Simulation summary

Compound; Symmetry; measured; Theory; Remark; Result
As2 Ge1 Rb2 Se6; P-3; -; r2SCAN+rVV10; -; "energy above the convex hull 43 meV/atom; cohesive energy of the solid 3.14 eV/atom; density 4.57 g/cc"
Rb2PbBi2; C2/m; -; r2SCAN+rVV10; -; "energy above the convex hull 19 meV/atom; cohesive energy of the solid 2.37 eV/atom; density 6.53 g/cc; formation energy per atom including spin-orbit coupling -0.415 eV/atom"
Zn2CrTa2O8; P-1; -; r2SCAN+U; -; "energy above the convex hull 73 meV/atom; density 7.48 g/cc; formation energy per atom including spin-orbit coupling -2.536 eV/atom"
Ce1 F6 Fr3; C2/m; -; r2SCAN+U; -; "energy above the convex hull 0.0 meV/atom; density 5.78 g/cc"
Br6 Cs1 Pu1; R-3m; -; r2SCAN+U; -; "energy above the convex hull 96 meV/atom; density 4.57 g/cc"
Ba1 O6 Pd1 U1; P-31c; -; r2SCAN; -; "energy above the convex hull 65 meV/atom; cohesive energy of the solid 5.56 eV/atom; density 6.49 g/cc; formation energy per atom including spin-orbit coupling -2.414 eV/atom"
Br1 Fr6 I5; C2/m; -; r2SCAN+rVV10; -; "energy above the convex hull 60 meV/atom; density 4.89 g/cc; formation energy per atom including spin-orbit coupling -1.717 eV/atom"
In1 O2 Tl1; R-3m; -; r2SCAN; -; "energy above the convex hull 70 meV/atom; cohesive energy of the solid 3.88 eV/atom; density 9.43 g/cc; formation energy per atom including spin-orbit coupling -1.300 eV/atom"
C12H11HgI2N3O2; P-1; -; r2SCAN+rVV10; -; "energy above the convex hull 247 meV/atom; cohesive energy of the solid 4.73 eV/atom; density 2.92 g/cc; formation energy per atom including spin-orbit coupling -0.148 eV/atom"
Ag2 Eu1 Te2; P-3m1; -; r2SCAN+rVV10; -; "energy above the convex hull 15 meV/atom; cohesive energy of the solid 3.57 eV/atom; density 7.38 g/cc; formation energy per atom including spin-orbit coupling -0.813 eV/atom"
Br2 F4 K2 Ru1; C2/m; -; r2SCAN; -; "energy above the convex hull 25 meV/atom; cohesive energy of the solid 3.66 eV/atom; density 3.44 g/cc"
Mo1 O12 P2 Zr2; Pbcn; -; r2SCAN; -; "energy above the convex hull 0.0 meV/atom; cohesive energy of the solid 6.26 eV/atom; density 3.29 g/cc"
Cl6 H8 N2 Nb1; Fm-3m; -; r2SCAN+rVV10; -; "energy above the convex hull 0.0 meV/atom; cohesive energy of the solid 3.52 eV/atom; density 2.37 g/cc"
Cs2Hg2I4Br2·H2O; Pc; -; r2SCAN+rVV10; -; "energy above the convex hull 0.0 meV/atom; cohesive energy of the solid 2.53 eV/atom; density 5.23 g/cc; formation energy per atom including spin-orbit coupling -1.038 eV/atom"
Ba1 In1 Nd1 O4; P21/c; -; r2SCAN; 4f levels left out; "energy above the convex hull 0.0 meV/atom; density 6.83 g/cc"
Rh1 Sb1 Se1; P213; density = 8.56 g/cm³ (pyrite type, 298 K, ordered, X-ray density); r2SCAN; -; "energy above the convex hull 0.0 meV/atom; cohesive energy of the solid 4.14 eV/atom; density 8.36 g/cc; formation energy per atom including spin-orbit coupling -0.633 eV/atom"